First-principles data

crystal & space group & theory & result \\
\hline
In$_{3}$LaO$_{6}$ & R$\bar{3}$, rhombohedral & r2SCAN & electron effective mass in the lightest direction 0.35 mₑ; heaviest principal electron mass 0.41 mₑ; electron DOS mass 0.37 mₑ; energy separation to the next conduction band at the CBM 2.64 eV; minimum energy separation to the next conduction band for states near the CBM 2.54 eV; magnitude of the exchange splitting of the conduction band edge 0.00 eV \\
Tl2TiO3 & Cmcm & r2SCAN & electron effective mass in the lightest direction 0.26 mₑ; heaviest principal electron mass 0.68 mₑ; electron DOS mass 0.43 mₑ; energy separation to the next conduction band at the CBM 1.27 eV; minimum energy separation to the next conduction band for states near the CBM 1.18 eV; hole effective mass in the lightest direction 0.88 mₑ \\
ilmenite-type TiSnO3 & R-3 & r2SCAN & electron effective mass in the lightest direction 1.65 mₑ; heaviest principal electron mass 1.99 mₑ; electron DOS mass 8.73 mₑ; energy separation to the next conduction band at the CBM 0.35 eV; minimum energy separation to the next conduction band for states near the CBM 0.04 eV; hole effective mass in the lightest direction 0.42 mₑ \\
In6Te2Se7 & P31m & PBE & electron effective mass in the lightest direction 0.10 mₑ; heaviest principal electron mass 0.17 mₑ; electron DOS mass 0.11 mₑ; energy separation to the next conduction band at the CBM 1.66 eV; minimum energy separation to the next conduction band for states near the CBM 1.56 eV; hole effective mass in the lightest direction 1.14 mₑ \\
monoclinic TaBiBa$_{2}$O$_{6}$ & - & r2SCAN & electron effective mass in the lightest direction 0.42 mₑ; heaviest principal electron mass 1.09 mₑ; electron DOS mass 0.59 mₑ; energy separation to the next conduction band at the CBM 0.35 eV; minimum energy separation to the next conduction band for states near the CBM 0.28 eV; hole effective mass in the lightest direction 0.41 mₑ \\